crystal & symmetry & functional & remark & result \\
\hline
BeFe5O8 & F-43m & PBE+U & another spin order may be lower & net magnetic moment 14.0 μB per formula unit \\
CsHgF₂ & P4̄m2, no. 115 & HSEsol & - & magnetic moment 0.00 μB/formula unit \\
tetrataenite (NiFe) & - & AM05+SOC & - & total spin moment 3.20 μB/formula unit \\
ZrWO₄ & P2/c, no. 13 & DFT-r2SCAN & - & total magnetic moment 0.00 μB per formula unit \\
Y₄NiAg & F4̄3m, no. 216 & DFT-r2SCAN & - & total spin moment per formula unit 0.00 μB \\
FeZnPb₂O₆ & R3, no. 146 & DFT-r2SCAN & other calculations of this phase find no net moment & total magnetic moment 4.14 μB per formula unit \\
MnCo4Al2In & Pmmm & DFT-HSE06 & another spin order may be lower & net moment 9.64 μB per formula unit \\
1T-SnSe₂ & P3̄m1, no. 164 & r2SCAN+rVV10 & - & net magnetic moment 0.00 μB/formula unit \\
VSiB & Cmcm & DFT-PBEsol & - & magnetic moment per formula unit 0.00 μB \\
Cr₃Si₁₁O₁₆Se₉ & P3̄m1, no. 164 & DFT-r2SCAN & - & magnetic moment per formula unit 0.00 μB \\
Li₆MnO₄ & P4₂/nmc, no. 137 & DFT-HSE06 & - & magnetic moment per formula unit 0.00 μB \\
Sr₂CoN₂O₈ & C2/m, no. 12 & LDA+U & another spin order may be lower & magnetic moment 3.00 μB/formula unit \\
Cs₂Pb₂O₃ & P1̄, no. 2 & DFT-HSE06 & - & net magnetic moment per formula unit 0.00 μB \\
Mn₃Co₃S₈ & R3̄m, no. 166 & DFT (LDA) & - & magnetic moment 5.84 μB/formula unit \\
Ga₂(CN₂)₃ & R3̄c, no. 167 & DFT-HSE06 & - & total magnetic moment per formula unit 0.00 μB \\
NaNiAsO₄ & R3̄, no. 148 & DFT-r2SCAN & - & magnetic moment 0.00 μB/formula unit \\
α-SnSe & Pnma, no. 62 & vdW-DF-cx & - & total magnetic moment 0.00 μB per formula unit \\
ReCoB₄ & Pmma, no. 51 & DFT-PBEsol & - & net magnetic moment 0.00 μB/formula unit \\
Cu₂RhBr₆ & R3̄, no. 148 & DFT-PBEsol & another spin order may be lower & total spin moment per formula unit 1.00 μB \\
Ru₃Si & Fm3̄m, no. 225 & DFT-r2SCAN & - & magnetic moment 3.1 μB/formula unit \\
CoGa₃ & P4₂/mnm, no. 136 & revPBE & - & net moment 0.00 μB per formula unit \\
Sc₃Si₂B₄ & P6̄2m, no. 189 & r2SCAN+rVV10 & - & magnetic moment 0.00 μB per formula unit \\
VO₂(OH) & P1̄, no. 2 & r2SCAN+U+rVV10 & - & net magnetic moment 0.00 μB/formula unit \\
Pt₂Cu₃ & R3̄m, no. 166 & DFT-r2SCAN & - & net magnetic moment 0.00 μB/formula unit \\